Simulation summary

Formula, Space group, Method, Result
pyrite-type PdSe2, -, DFT-r2SCAN, volume of the conventional unit cell (12 atoms) 242.6 Å³; volume per atom 20.22 Å³
monoclinic MgZnO2, C2/m, DFT (LDA), volume of the conventional unit cell 147.6 Å³; number of formula units Z 4
hexagonal K2NbVS4, P-6m2, DFT-PBEsol, volume of the conventional unit cell (8 atoms) 150.2 Å³
monoclinic Cd6TeS2Se3, Cm, DFT-PBE, volume of the conventional unit cell (24 atoms) 667.5 Å³
antiperovskite Ni3CdN, -, PBE+rVV10L, volume of the conventional unit cell 56.85 Å³; number of atoms in the cell 5
rhombohedral ordered Mg0.6Cd0.4S, R3m, r2SCAN+rVV10, volume of the conventional unit cell (hexagonal axes) 613.6 Å³; number of atoms in the cell 30
trigonal MgCd2Zn3S6, P31m, DFT-r2SCAN, volume of the conventional unit cell (12 atoms) 263.2 Å³; volume per atom 21.93 Å³
tetragonal BaCu2GaS4, I-42m, DFT-PBEsol, volume of the conventional unit cell 325.5 Å³; number of formula units Z 2